Calculated properties

r2SCAN+rVV10 predicts that rhombohedral ScP₂Se₆ (R3) has a unit cell volume (hexagonal axes, 27 atoms) of 698.8 Å³.
DFT-PBEsol gives monoclinic Mg₂Sb₂O₇ (C2/m) a cell volume (22 atoms) of 302.2 Å³.
DFT-r2SCAN predicts that hexagonal Ga₃Ti₃Sc (P6₃/m) has a unit cell volume (Z = 2) of 235.5 Å³.
HSE06+D3 gives monoclinic C₁₆H₂₈N₂O₂Hg (C2) a unit cell volume of 1731 Å³ and a number of formula units Z of 4.